Calculated properties

Crystal; Space group; System; Functional; Remark; Result
orthorhombic Se5 Ta2; No. 59; -3% biaxial strain in the (001) plane, other dimensions held; rev-vdW-DF2; -; calculated band gap 0.46 eV
hexagonal N5 Ta1 Ti4; No. 194; (20-23) slab; r2SCAN; -; surface energy 2.51 J/m^2
tetragonal Cu4 Sn2 Sr1; No. 140; -; r2SCAN+SOC; The undoped crystal's own electrons and holes change the coefficient by 10 μV/K or more up to 10²¹ per cm³ at 300 K, up to 10²¹ at 600 K and up to 10²¹ at 900 K, and the second set's often at heavier doping and lower temperature too. Those values, of which some even have their sign reversed, hang on the overlap, and on giving electrons and holes the same relaxation time. r2SCAN can close a real gap; "undoped electrical conductivity over relaxation time at 300 K 440 ×10¹⁸ per Ω m s; undoped electrical conductivity over relaxation time at 600 K 440 ×10¹⁸ per Ω m s; undoped electrical conductivity over relaxation time at 900 K 430 ×10¹⁸ per Ω m s"
ErMnSn2; Pbam; -; r2SCAN; 4f levels left out; N(E_F) with SOC 0.54 per eV per atom